First-principles data

Crystal & Space group & System & Method & Remark & Result \\
\hline
hexagonal WSi2 & P6222 & electrons & r2SCAN + spin-orbit coupling & The undoped crystal's own electrons and holes change the coefficient by 10 μV/K or more up to 10¹⁹ per cm³ at 300 K, up to 10²⁰ at 600 K and up to 10²⁰ at 900 K, and the second set's often at heavier doping and lower temperature too. Those values, of which some even have their sign reversed, hang on the gap, and on giving electrons and holes the same relaxation time. HSE06 gives these bands a gap of 0.41 eV & Seebeck coefficient at 300 K (doping 1e+18 per cm³) -66 μV/K; Seebeck coefficient at 300 K (doping 1e+19 per cm³) -220 μV/K; Seebeck coefficient at 300 K (doping 1e+20 per cm³) -109 μV/K; Seebeck coefficient at 300 K (doping 1e+21 per cm³) -67 μV/K \\
ZnPS3 & No. 2 & freestanding sheet, 1-layer slab & PET-OMat-S+D3(BJ) (machine-learned potential) & - & cleavage energy 0.30 J/m2 \\
Ca6EuO(PO4)4 & No. 166 & - & r2SCAN meta-GGA & - & mean Bader basin volume (Ca) 11.5 Å³; mean Bader basin volume (Eu) 20.4 Å³; mean Bader basin volume (P) 2.8 Å³; mean Bader basin volume (O) 15.1 Å³ \\
Bi2TeO6 & No. 14 & - & r2SCAN meta-GGA & - & highest polar longitudinal frequency 702 cm-1 \\